DFT results

formula  space group  functional  result
ordered In0.5Ga0.5AlSe3  No. 146  WC  cell volume (hexagonal axes, 30 atoms) 669.0 Å³; volume per atom 22.30 Å³
intermetallic Ta7Ag6  No. 166  N12  volume of the conventional unit cell (hexagonal axes, Z = 3) 675.0 Å³; volume per atom 17.31 Å³
strontium lanthanum gallate (SrLaGaO4)  No. 107  r2SCAN+rVV10  volume of the conventional unit cell 184.5 Å³; number of atoms in the cell 14
sodium iron iodide NaFeI4  No. 82  DFT (PBEsol)  unit cell volume 512.2 Å³; number of formula units Z 2